Calculated properties

Compound	Space group	System	Method	Remark	Result
smithsonite (CO3Zn)	R-3c, rhombohedral	electron carriers	r2SCAN + SOC	-	thermoelectric power at 900 K and a carrier density of 1e+18 cm⁻³ -656 μV K⁻¹; thermoelectric power at 900 K and a carrier density of 1e+19 cm⁻³ -458 μV K⁻¹; thermoelectric power at 900 K and a carrier density of 1e+20 cm⁻³ -264 μV K⁻¹; thermoelectric power at 900 K and a carrier density of 1e+21 cm⁻³ -102 μV K⁻¹
tetragonal In2STe2	I4_1md, tetragonal	electron carriers	r2SCAN + SOC	-	thermoelectric power at 900 K and a carrier density of 1e+18 cm⁻³ -693 μV K⁻¹; thermoelectric power at 900 K and a carrier density of 1e+19 cm⁻³ -496 μV K⁻¹; thermoelectric power at 900 K and a carrier density of 1e+20 cm⁻³ -302 μV K⁻¹; thermoelectric power at 900 K and a carrier density of 1e+21 cm⁻³ -123 μV K⁻¹
rhombohedral BaF6Pb	R-3, rhombohedral	electron carriers	r2SCAN + SOC	-	thermoelectric power at 900 K and a carrier density of 1e+18 cm⁻³ -614 μV K⁻¹; thermoelectric power at 900 K and a carrier density of 1e+19 cm⁻³ -416 μV K⁻¹; thermoelectric power at 900 K and a carrier density of 1e+20 cm⁻³ -226 μV K⁻¹; thermoelectric power at 900 K and a carrier density of 1e+21 cm⁻³ -74 μV K⁻¹
orthorhombic PbSe	Cmcm, orthorhombic	electron carriers	HSE06 + SOC	-	thermoelectric power at 900 K and a carrier density of 1e+18 cm⁻³ -473 μV K⁻¹; thermoelectric power at 900 K and a carrier density of 1e+19 cm⁻³ -448 μV K⁻¹; thermoelectric power at 900 K and a carrier density of 1e+20 cm⁻³ -264 μV K⁻¹; thermoelectric power at 900 K and a carrier density of 1e+21 cm⁻³ -109 μV K⁻¹
orthorhombic BeCdS2	Pmc2_1, orthorhombic	holes	r2SCAN + SOC	-	thermoelectric power at 900 K and a carrier density of 1e+18 cm⁻³ 670 μV K⁻¹; thermoelectric power at 900 K and a carrier density of 1e+19 cm⁻³ 472 μV K⁻¹; thermoelectric power at 900 K and a carrier density of 1e+20 cm⁻³ 280 μV K⁻¹; thermoelectric power at 900 K and a carrier density of 1e+21 cm⁻³ 130 μV K⁻¹
pyrochlore Bi2Sn2O7	Fd-3m	electrons	r2SCAN + SOC	-	thermoelectric power at 900 K and a carrier density of 1e+18 cm⁻³ -647 μV K⁻¹; thermoelectric power at 900 K and a carrier density of 1e+19 cm⁻³ -451 μV K⁻¹; thermoelectric power at 900 K and a carrier density of 1e+20 cm⁻³ -270 μV K⁻¹; thermoelectric power at 900 K and a carrier density of 1e+21 cm⁻³ -150 μV K⁻¹
monoclinic ordered AgTe0.5Se0.5	Cm, monoclinic	holes	r2SCAN + SOC	The undoped crystal's own electrons and holes change the coefficient by 10 μV/K or more up to 10²¹ per cm³ at 300 K, up to 10²¹ at 600 K and up to 10²¹ at 900 K, and the second set's often at heavier doping and lower temperature too. Those values, of which some even have their sign reversed, hang on the overlap, and on giving electrons and holes the same relaxation time. r2SCAN can close a real gap. HSE06 gives these bands no gap	thermoelectric power at 900 K and a carrier density of 1e+18 cm⁻³ -25 μV K⁻¹; thermoelectric power at 900 K and a carrier density of 1e+19 cm⁻³ -25 μV K⁻¹; thermoelectric power at 900 K and a carrier density of 1e+20 cm⁻³ -24 μV K⁻¹; thermoelectric power at 900 K and a carrier density of 1e+21 cm⁻³ -6 μV K⁻¹
monoclinic HfMgN4Sc2	P2/m, monoclinic	holes	r2SCAN + SOC	The undoped crystal's own electrons and holes change the coefficient by 10 μV/K or more up to 10¹⁸ per cm³ at 300 K, up to 10²⁰ at 600 K and up to 10²⁰ at 900 K, and the second set's often at heavier doping and lower temperature too. Those values, of which some even have their sign reversed, hang on the gap, and on giving electrons and holes the same relaxation time. r2SCAN usually makes a gap too narrow. HSE06 gives these bands a gap of 0.72 eV	thermoelectric power at 900 K and a carrier density of 1e+18 cm⁻³ -83 μV K⁻¹; thermoelectric power at 900 K and a carrier density of 1e+19 cm⁻³ -53 μV K⁻¹; thermoelectric power at 900 K and a carrier density of 1e+20 cm⁻³ 175 μV K⁻¹; thermoelectric power at 900 K and a carrier density of 1e+21 cm⁻³ 129 μV K⁻¹
VBO4	I-4	holes	r2SCAN + SOC	-	thermoelectric power at 900 K and a carrier density of 1e+18 cm⁻³ 888 μV K⁻¹; thermoelectric power at 900 K and a carrier density of 1e+19 cm⁻³ 690 μV K⁻¹; thermoelectric power at 900 K and a carrier density of 1e+20 cm⁻³ 491 μV K⁻¹; thermoelectric power at 900 K and a carrier density of 1e+21 cm⁻³ 293 μV K⁻¹
barite-type BaBeF4	-	holes	HSE06 + SOC	The holes are so heavy that they may hop rather than move in bands, which the calculation assumes	thermoelectric power at 900 K and a carrier density of 1e+18 cm⁻³ 936 μV K⁻¹; thermoelectric power at 900 K and a carrier density of 1e+19 cm⁻³ 738 μV K⁻¹; thermoelectric power at 900 K and a carrier density of 1e+20 cm⁻³ 539 μV K⁻¹; thermoelectric power at 900 K and a carrier density of 1e+21 cm⁻³ 341 μV K⁻¹
half-Heusler BiNdPd	-	holes	HSE	-	thermoelectric power at 900 K and a carrier density of 1e+18 cm⁻³ 52 μV K⁻¹; thermoelectric power at 900 K and a carrier density of 1e+19 cm⁻³ 132 μV K⁻¹; thermoelectric power at 900 K and a carrier density of 1e+20 cm⁻³ 167 μV K⁻¹
tetragonal ordered CdTe0.5Se0.5	I-42d, tetragonal	holes	HSE06 + SOC	-	thermoelectric power at 900 K and a carrier density of 1e+18 cm⁻³ 646 μV K⁻¹; thermoelectric power at 900 K and a carrier density of 1e+19 cm⁻³ 449 μV K⁻¹; thermoelectric power at 900 K and a carrier density of 1e+20 cm⁻³ 258 μV K⁻¹; thermoelectric power at 900 K and a carrier density of 1e+21 cm⁻³ 104 μV K⁻¹
tetragonal O4SiZn2	I-42m, tetragonal	holes	r2SCAN + SOC	-	thermoelectric power at 900 K and a carrier density of 1e+18 cm⁻³ 811 μV K⁻¹; thermoelectric power at 900 K and a carrier density of 1e+19 cm⁻³ 613 μV K⁻¹; thermoelectric power at 900 K and a carrier density of 1e+20 cm⁻³ 416 μV K⁻¹; thermoelectric power at 900 K and a carrier density of 1e+21 cm⁻³ 228 μV K⁻¹
cubic Au3Sb4Y3	I-43d, cubic	holes	HSE06 + SOC	-	thermoelectric power at 900 K and a carrier density of 1e+18 cm⁻³ -66 μV K⁻¹; thermoelectric power at 900 K and a carrier density of 1e+19 cm⁻³ 505 μV K⁻¹; thermoelectric power at 900 K and a carrier density of 1e+20 cm⁻³ 344 μV K⁻¹; thermoelectric power at 900 K and a carrier density of 1e+21 cm⁻³ 149 μV K⁻¹
monoclinic As4HfNi2Pd2TiZr	Pm, monoclinic	holes	HSE06 + SOC	-	thermoelectric power at 900 K and a carrier density of 1e+18 cm⁻³ -7 μV K⁻¹; thermoelectric power at 900 K and a carrier density of 1e+19 cm⁻³ -6 μV K⁻¹; thermoelectric power at 900 K and a carrier density of 1e+20 cm⁻³ 2 μV K⁻¹; thermoelectric power at 900 K and a carrier density of 1e+21 cm⁻³ 44 μV K⁻¹
Ba2SrO3	P-3m1	electrons	r2SCAN + SOC	-	thermoelectric power at 900 K and a carrier density of 1e+18 cm⁻³ -661 μV K⁻¹; thermoelectric power at 900 K and a carrier density of 1e+19 cm⁻³ -463 μV K⁻¹; thermoelectric power at 900 K and a carrier density of 1e+20 cm⁻³ -269 μV K⁻¹; thermoelectric power at 900 K and a carrier density of 1e+21 cm⁻³ -101 μV K⁻¹